Crystal, Symmetry, Functional, Result
K₂Be₃SiAs₄, No. 8, r2SCAN+rVV10, density 3.56 g/cm³; decomposition energy (negative if stable) 15 meV/atom; E_coh 3.50 eV per atom
thallium lanthanum fluoride (Tl₂LaF₅), No. 15, DFT-PBE, density 6.51 g/cm³; decomposition energy (negative if stable) 17 meV/atom; E_coh 4.67 eV per atom
K2MnI6, P21/c, r2SCAN+rVV10, density 4.44 g/cm³; E_coh 2.55 eV per atom
tetragonal perovskite CsAgF₃, -, DFT-PBE, density 5.21 g/cm³; decomposition energy (negative if stable) -36 meV/atom; E_coh 3.21 eV per atom; DOS at the Fermi level 0.22 per eV per atom